Compound & Space group & Theory & Bandwidth of hyperbolic dispersion [eV] & Mean imaginary dielectric constant ε₂ due to interband transitions at wavelengths of 800 to 2500 nm \\
\hline
Sr3Ni2Ir7 & R-3m & r²SCAN & 0.00 & 54 \\